Calculations on a Cu_i center in MoO3-II (space group P21/m, No. 11) (at the chemical potentials of the host's decomposition phases) with r2SCAN+rVV10 with HSE06 band edges (remark: further charges may be stable) yield a formation energy with Fermi level at valence band top (charge +3) of -3.16 eV, a formation energy with Fermi level at valence band top (charge +2) of -2.63 eV, a formation energy with Fermi level at valence band top (charge +1) of -0.86 eV and a formation energy with Fermi level at valence band top (charge 0) of 1.97 eV.

Calculations on an Al_Mg center in BaSr2MgSi2O8 (space group P-3m1, No. 164) (in the growth environment that most promotes this defect) with r2SCAN with HSE06 band edges (remark: further charges may be stable) yield a formation energy with Fermi level at valence band top (charge +1) of -3.45 eV and a formation energy with Fermi level at valence band top (charge -1) of 9.58 eV.

Calculations on a Sb_Te center in ZrGeTe4 (space group Cmc21, No. 36) (Wyckoff position 4a at (0, 0.48, 0.47), chemical potentials most favourable to the defect) with r2SCAN+rVV10 with HSE06 band edges yield a formation energy with Fermi level at valence band top (charge 0) of 0.91 eV and a formation energy with Fermi level at valence band top (charge -1) of 0.98 eV.

Calculations on a Va_Mg center in BiMgVO5 (space group P21/c, No. 14) (in the growth environment that most promotes this defect) with r2SCAN with HSE06 band edges (remark: further charges may be stable) yield a formation energy with Fermi level at valence band top (charge +3) of 1.68 eV, a formation energy with Fermi level at valence band top (charge +2) of 2.26 eV, a formation energy with Fermi level at valence band top (charge +1) of 3.34 eV, a formation energy with Fermi level at valence band top (charge 0) of 4.60 eV, a formation energy with Fermi level at valence band top (charge -1) of 5.29 eV and a formation energy with Fermi level at valence band top (charge -2) of 6.71 eV.

Calculations on a Si_Ga center in ordered AgIn0.5Ga0.5O2 (space group P-3m1, No. 164) (at the chemical potentials of the host's decomposition phases) with r2SCAN with HSE06 band edges yield a formation energy with Fermi level at valence band top (charge +1) of 0.75 eV and a formation energy with Fermi level at valence band top (charge 0) of 2.46 eV.

With r2SCAN+rVV10 with HSE06 band edges, we obtain for a Mg_Hg center in ordered Mg0.75Hg0.25Te (space group P-43m, No. 215) (in the growth environment that most promotes this defect) a formation energy with Fermi level at valence band top (charge +2) of 0.90 eV and a formation energy with Fermi level at valence band top (charge 0) of -0.05 eV.

With r2SCAN+rVV10 with HSE06 band edges, we obtain for an O_Sb center in Sr2ZnSbP (space group P21/m, No. 11) (in the growth environment that most promotes this defect) a formation energy with Fermi level at valence band top (charge +1) of 3.20 eV, a formation energy with Fermi level at valence band top (charge 0) of 3.60 eV and a formation energy with Fermi level at valence band top (charge -1) of 3.80 eV.

Calculations on a V_S center in chalcopyrite AgGaS2 (space group I-42d, No. 122) (in the growth environment that most promotes this defect) with r2SCAN with HSE06 band edges yield a formation energy with Fermi level at valence band top (charge +2) of 0.29 eV, a formation energy with Fermi level at valence band top (charge 0) of 1.56 eV, a formation energy with Fermi level at valence band top (charge -1) of 3.35 eV and a formation energy with Fermi level at valence band top (charge -2) of 5.59 eV.